DFT results

Li2Ag2SeS (space group Pm) / MS1 / volume of the unit cell: 112.5 Å³ / number of formula units Z: 1 / volume per atom: 18.76 Å³
α-NiS / DFT (PBE) / volume of the unit cell: 53.52 Å³ / number of formula units Z: 2 / volume per atom: 13.38 Å³
trigonal ordered Ga0.5Al0.5As (space group P3m1, #156) / GFN1-xTB (tight binding) / volume of the unit cell: 273.7 Å³ / number of atoms in the cell: 12
tetragonal Al14Sr12O33 (space group I-4, #82) / r2SCAN meta-GGA / volume of the unit cell (Z = 2): 1869 Å³